First-principles data

[r²SCAN] TbRhO3 (Pnma, #62): bulk elastic modulus = 209 GPa
[r²SCAN] NiZr6Cl15 (Im-3m, #229): density of states at the Fermi level = 0.42 per eV per atom
[r²SCAN] Pd2HfO5 (Pnma, #62): volumetric mass density = 8.64 g/cm³, energy above the lowest-energy combination of other phases = 38 meV per atom, crystal binding energy relative to isolated atoms = 5.30 eV per atom
[HSE12s] CaAuZn2Pb (I4mm, #107) (remark: without LO-TO splitting): highest-frequency Γ mode without LO–TO splitting = 143 1/cm
[r²SCAN] Hf2ZrNi4Sb4 (I-42m): powder d_eff = 103 pm/V, max. d_SHG (all polarizations parallel) = 140 pm/V, Miller's ratio = 0.023 pm/V
[r²SCAN] O-La glass (40 at.% La, balance O), Ca incorporated on the La site, mean over sites, Fermi level at the valence band's top, against fcc Ca and double hcp La (remark: the same calculation in HSE06 failed its lab check; a learned potential made the glass): E_form for charge state 0 = 3.33 eV, E_form for charge state -1 = 3.47 eV
[r²SCAN] tetragonal copper manganese arsenide: interband imaginary permittivity ε″ at 3 eV = 16, interband imaginary permittivity ε″ at 5 eV = 8.3
[PET-OMat-S (machine-learned potential)] Ag5Cu3 (Pmm2, #25), Au incorporated on the Ag sublattice (next to 7 Ag and 6 Cu), 1 in 20: substitutional energy = -0.35 eV
[r²SCAN] MgAl2Si2(10-12) (P-3m1, #164): work function Φ = 3.72 eV
[r²SCAN] Ba2AgIn (P4/mmm, #123): 5p orbital population per Ba atom (occupied states) = 6.0, occupied Ba 5p band center relative to the Fermi level = -14.14 eV, 4d orbital population per Ag atom (occupied states) = 9.9, occupied Ag 4d band center relative to the Fermi level = -4.59 eV, 5s orbital population per In atom (occupied states) = 1.7, occupied In 5s band center relative to the Fermi level = -5.00 eV
[r²SCAN] CsBaSiO3(OH) (P2_1, #4): Bader volume averaged over Cs sites = 34.8 Å^3, Bader volume averaged over Ba sites = 27.2 Å^3, Bader volume averaged over H sites = 1.3 Å^3, Bader volume averaged over Si sites = 2.9 Å^3, Bader volume averaged over O sites = 18.3 Å^3
[r2SCAN+rVV10] γ-gallium(II) selenide: mean net atomic charge of Ga from Bader analysis = 0.73 e, mean net atomic charge of Se from Bader analysis = -0.73 e
[r2SCAN+rVV10] silicon zirconium lanthanum oxynitride glass (Si0.66Zr0.19La0.15O0.609N0.877) (remark: a learned potential made the glass): harmonic phonon specific heat at 500 K = 0.645 J/(g K), harmonic phonon specific heat at 600 K = 0.681 J/(g K)
[r²SCAN] FeAl2 (Fddd, #70), at 300 K: lattice heat conductivity = 15 W/(m K), lattice thermal conductivity without isotope scattering = 15 W/(m K), lattice thermal conductivity at a crystallite size of 100 nm = 12 W/(m K), thermal diffusivity of the lattice = 5.6 mm²/s, CV/V = 2.72 MJ/(m³ K), anharmonic phonon linewidth as a percentage of phonon frequency (weighted by heat capacity) = 0.80
[r2SCAN+rVV10] Cu(C4H4N2)(SCN) (P21): theoretical bandgap in the monolayer limit = 0.99 eV, theoretical minimum vertical band gap of the free-standing layer = 1.07 eV
[r²SCAN] Sr2Au6SnSi (Pmmn, #59): nearest-neighbour bond length d(Au–Si) = 2.35 Å, nearest-neighbour bond length d(Au–Sn) = 2.64 Å, nearest-neighbour bond length d(Sr–Si) = 3.35 Å